First-principles data

MgY2F8 (space group C2/m) by HSE06 hybrid DFT => cell volume (22 atoms) 287.2 Å³